Simulation summary

AlIrMn2 (P4/mmm, no. 123) by r²SCAN → volume of the conventional unit cell (Z = 1) 55.60 Å³
Li3NbS4 (P-43m) by r²SCAN → volume of the conventional unit cell 223.3 Å³, number of formula units Z 1
AsBInP (Pmn2_1, no. 31) by GGA-PBEsol → volume of the conventional unit cell 149.3 Å³, number of atoms in the cell 8
KSbF6 (P42/mcm) by GGA-PBEsol → volume of the conventional unit cell 269.1 Å³, number of atoms in the cell 16, volume per atom 16.82 Å³
MoW4 (C2/m, no. 12) by PET-OMat-S (machine-learned potential) → volume of the conventional unit cell 161.0 Å³, number of formula units Z 2
HgI6Pb2 (P3m1, no. 156) by DFT-LDA → volume of the conventional unit cell 336.6 Å³, number of formula units Z 1, volume per atom 37.40 Å³
Al4CdPt (R-3m, no. 166) by GGA-PBEsol → volume of the conventional unit cell (hexagonal axes, 18 atoms) 334.9 Å³, volume per atom 18.60 Å³
PbSnO2Te (I4mm) by MACE-MPA-0 (machine-learned potential) → volume of the conventional unit cell 205.6 Å³, number of atoms in the cell 10, volume per atom 20.56 Å³
YbNi4Si (Cmmm) by r²SCAN → volume of the conventional unit cell (12 atoms) 157.9 Å³
Ag2GeMgTe4 (Pmn2_1, no. 31) by r²SCAN → volume of the conventional unit cell (Z = 2) 511.0 Å³
Au3Zn (P4/mmm) by HSE12 → volume of the conventional unit cell 66.90 Å³, number of atoms in the cell 4
Cu3Si (P-6m2, no. 187) by RPBE → volume of the conventional unit cell 51.32 Å³, number of atoms in the cell 4
CCuZr3 (Cmcm, no. 63) by r²SCAN → volume of the conventional unit cell (20 atoms) 343.6 Å³
HfScSn (P4/nmm, no. 129) by GGA-PBEsol → volume of the conventional unit cell 135.7 Å³, number of atoms in the cell 6, volume per atom 22.62 Å³
CaGa2Sb2 (P6_3/mmc, no. 194) by r²SCAN+rVV10 → volume of the conventional unit cell 275.1 Å³, number of formula units Z 2, volume per atom 27.51 Å³
AgCo2 (I4/mmm, no. 139) by PET-OMat-S (machine-learned potential) → volume of the conventional unit cell (6 atoms) 79.55 Å³
B2Be6C3 (P-3m1, no. 164) by r²SCAN → volume of the conventional unit cell (11 atoms) 73.59 Å³, volume per atom 6.690 Å³
Fe6GaTa (P4/mmm, no. 123) by PET-OMat-S (machine-learned potential) → volume of the conventional unit cell 100.2 Å³, number of atoms in the cell 8
CuSiY (P4/nmm, no. 129) by r²SCAN → volume of the conventional unit cell (6 atoms) 110.0 Å³
AuPtW (P4/nmm, no. 129) by PET-MAD-S 1.6 (machine-learned potential) → volume of the conventional unit cell (6 atoms) 97.53 Å³
Cd2HgO3 (C2/m, no. 12) by r²SCAN → volume of the conventional unit cell (Z = 4) 327.0 Å³
C2CuN4Sm (R-3m, no. 166) by r²SCAN → volume of the conventional unit cell (hexagonal axes, 24 atoms) 396.5 Å³, volume per atom 16.52 Å³
AgCu2LiSe4Zr (P-42m, no. 111) by HSE → volume of the conventional unit cell 212.0 Å³, number of atoms in the cell 9
CuSe2Y (P2/m, no. 10) by r²SCAN → volume of the conventional unit cell 184.9 Å³, number of formula units Z 2